First-principles data

compound, symmetry, theory, remark, result
Ta2WTiO8, "Pm, monoclinic", revTPSS, -, volume of the unit cell 137.5 Å³; number of formula units Z 1
NbW4, "C2/m, monoclinic", PET-OMat-S (machine-learned potential), -, conventional cell volume (10 atoms) 165.2 Å³
Sr3CaSi8, "R32, rhombohedral", DFT-PBEsol, -, cell volume V (hexagonal axes) 812.2 Å³; number of formula units Z 3; volume per atom 22.56 Å³
Yb2AlSbO6, "I4/m, tetragonal", DFT-r2SCAN, -, cell volume 227.0 Å³; number of formula units Z 2; volume per atom 11.35 Å³
AuBiOTe, "Cmme, orthorhombic", DFT-PBEsol, -, unit cell volume (16 atoms) 339.3 Å³; volume per atom 21.21 Å³
CaLa2Mg, "P4mm, tetragonal", DFT-r2SCAN, -, volume of the conventional unit cell (Z = 1) 142.5 Å³
ordered Si0.5Ge0.5, "Pmm2, orthorhombic", DFT-r2SCAN, -, unit-cell volume 257.6 Å³; number of atoms in the cell 12
CePt, "Cmcm, orthorhombic", LAK, -, unit cell volume (Z = 4) 208.4 Å³; volume per atom 26.05 Å³
Rh3In2Se2, "R-3m, rhombohedral", DFT-r2SCAN, -, "volume of the unit cell (hexagonal axes, 21 atoms) 394.2 Å³"
Li8NiMn3O12, "P2, monoclinic", r2SCAN+rVV10, -, unit cell volume (Z = 1) 192.5 Å³
CaLu2ZrN4, "Fmm2, orthorhombic", DFT-r2SCAN, -, unit cell volume 425.9 Å³; number of formula units Z 4
ZrTe3O8, "Ia-3, cubic", DFT-PBEsol, -, volume of the unit cell (Z = 8) 1431 Å³
3R-molybdenum diselenide, -, GFN1-xTB (tight binding), doubtful: it relaxed to a cell whose proportions differ from the given one's by over 8%, unit-cell volume (hexagonal axes) 181.6 Å³; number of formula units Z 3
MgF2, Pa-3, DFT-PBEsol, -, conventional cell volume (12 atoms) 120.6 Å³; volume per atom 10.05 Å³
Rb2KAg9Au6, "P6/mmm, hexagonal", DFT-r2SCAN, -, unit cell volume 399.1 Å³; number of atoms in the cell 18
BePtBr6, "C222_1, orthorhombic", DFT-r2SCAN, -, conventional cell volume 1089 Å³; number of formula units Z 4